{"compound": "ScHfNi₂", "space_group": "Amm2", "method": "r2SCAN meta-GGA", "distance to the convex hull [meV per atom]": 15, "cohesive energy [eV per atom]": 5.39, "D(E_F) [per eV per atom]": 0.57, "γ_band [mJ/(mol K²)]": 5.36, "ρ_calc [g/cm³]": 8.80, "formation enthalpy with spin-orbit coupling [eV per atom]": -0.472}
{"compound": "Ba₂Ca₂Mg", "space_group": "I4/mmm", "method": "r2SCAN meta-GGA", "distance to the convex hull [meV per atom]": 32, "cohesive energy [eV per atom]": 2.00, "D(E_F) [per eV per atom]": 0.83, "γ_band [mJ/(mol K²)]": 9.75, "ρ_calc [g/cm³]": 2.66}
{"compound": "Ca₂ZnAl₆", "space_group": "C2/m", "method": "r2SCAN meta-GGA", "distance to the convex hull [meV per atom]": 84, "cohesive energy [eV per atom]": 3.23, "D(E_F) [per eV per atom]": 0.33, "γ_band [mJ/(mol K²)]": 7.02, "ρ_calc [g/cm³]": 2.84}
{"compound": "SrPd2Sn", "space_group": "Pnma", "method": "r2SCAN meta-GGA", "distance to the convex hull [meV per atom]": 0.0, "cohesive energy [eV per atom]": 4.06, "D(E_F) [per eV per atom]": 0.44, "γ_band [mJ/(mol K²)]": 4.12, "ρ_calc [g/cm³]": 7.66, "formation enthalpy with spin-orbit coupling [eV per atom]": -0.740}